DFT results

crystal & space group & functional & result \\
\hline
orthorhombic Hf₂N₂Se & Immm, #71 & PBEsol & cell volume V 171.9 Å³; number of formula units Z 2 \\
cubic ZrCu₂Cd & Fm-3m, #225 & r2SCAN & cell volume V (Z = 4) 256.0 Å³; volume per atom 16.00 Å³ \\